Simulation summary

r2SCAN+rVV10 gives C$_{2}$HK$_{5}$N$_{4}$ in P4/ncc, tetragonal an elastic constant C$_{11}$ of 54.3 GPa, an elastic constant C$_{12}$ of 17.3 GPa, an elastic constant C$_{13}$ of 17.8 GPa, an elastic constant C$_{33}$ of 56.4 GPa, an elastic constant C$_{44}$ of 10.6 GPa and an elastic constant C$_{66}$ of 15.7 GPa.
PBEsol predicts that a La$_\text{Y}$ center (site 2 of 2) in h-InYO$_{3}$ (on 1 of 6 sublattice sites) has a ΔE$_{sub}$ of 0.44 eV.
r2SCAN+rVV10 gives C$_{38}$H$_{30}$Ge$_{2}$O$_{2}$Pt in P$\bar{1}$, triclinic a shortest H–C distance of 1.08 Å, a shortest C–O distance of 1.14 Å, a distance between nearest carbon atoms of 1.39 Å, a shortest Pt–C distance of 1.89 Å and a shortest Ge–C distance of 1.95 Å.
r2SCAN gives CoSmC$_{2}$ in Cc, monoclinic an elastic constant C$_{46}$ of 5.1 GPa.
r2SCAN gives Y5ZrIr6 in Immm an imaginary part of the interband dielectric function at 0.5 eV of 73, an imaginary part of the interband dielectric function at 0.75 eV of 63, an imaginary part of the interband dielectric function at 1 eV of 42, an imaginary part of the interband dielectric function at 1.25 eV of 28, an imaginary part of the interband dielectric function at 1.5 eV of 18 and an imaginary part of the interband dielectric function at 2 eV of 11.
r2SCAN gives BMn₂Tc in #82 an atomic volume of 11.1 Å³/atom.
r2SCAN shifted to the HSE06 gap + spin-orbit coupling gives K3Ac2BiO6 in C2/m a zero-frequency electronic refractive index of 2.01, an ion-clamped dielectric constant of 4.02, a 589 nm refractive index of 2.08, a zero-frequency electronic birefringence Δn(0) of 0.132, a birefringence at 589 nm of 0.151 and a ν$_{d}$ of 18.
r2SCAN+rVV10 shifted to the HSE06 gap gives Sr$_{4}$AsI$_{5}$ in C2/m, monoclinic a n (λ = 589 nm, E nearly ⊥ ab) of 2.15, a refractive index at 589 nm for light polarized at 3° to a of 2.17 and a refractive index at 589 nm for light polarized along b of 2.19.
r2SCAN+rVV10 with HSE06 band edges predicts that LaSF(001) (P4/nmm) deposited on GaP(110) (F$\bar{4}$3m) has a VBM of LaSF relative to GaP of -1.68 eV and a CBM of LaSF relative to GaP of -1.54 eV.
r2SCAN gives AgPd$_{4}$V in Pmmm, orthorhombic a shear modulus of 62.2 GPa, a modulus of elasticity of 166 GPa, a Poisson's ratio of 0.33, a calculated density of 10.8 g/cc, a bulk modulus of elasticity of 164 GPa and a universal anisotropy of 1.0.
r2SCAN and r2SCAN+rVV10 predicts that PtSnF6 in C2/m has an ion-clamped dielectric constant of 2.68, a vibrational part of the static dielectric constant of 2.49, a RI of 1.64, a n$_{max}$ − n$_{min}$ of 0.104, a reflectance in the transparent region below the gap of 0.058 and an electronic part of the polarisability (α$_{el}$) of 9.71 Å³ per formula unit.
HSE06 gives a nearest-neighbor Ba$_\text{Hf}$–H$_\text{i}$ pair in monoclinic HfO$_{2}$ in P2$_{1}$/c, monoclinic an association energy (Fermi energy at mid-gap, energy released on pairing) of 0.82 eV and an association energy (Fermi energy at the conduction band edge, energy released on pairing) of 0.23 eV.
PET-MAD-S 1.6 (machine-learned potential) predicts that HfZrCu2SnSiP2 in Pmm2 (1 + 1 superlattice) has an atomic volume of 16.2 Å³/atom.
r2SCAN+rVV10 gives C$_{6}$H$_{10}$Cl$_{2}$N$_{4}$ in P2$_{1}$/c, monoclinic an energy spacing of the two uppermost valence bands of 0.00 eV.
r2SCAN predicts that MnLiAs in P4/nmm, tetragonal has a m$_{h}$* (ab plane) of 0.67 m₀ and a hole effective mass along the c axis of 8.2 m₀.
PBEsol gives TaSr$_{2}$O$_{4}$ in I4/mmm, tetragonal (external pressure of 2 GPa) a lowest optical phonon frequency at Γ (imaginary shown as negative) of 94.81 cm⁻¹.